Computed values

crystal  symmetry  theory  distance to the convex hull [meV atom⁻¹]  cohesive energy [eV/atom]  density of states at the Fermi level [per eV per atom]  γ_band [mJ/(mol K²)]  D_calc [g/cm^3]
NbMn4Ru  F-43m  r²SCAN  150  4.25  0.93  13.14  8.57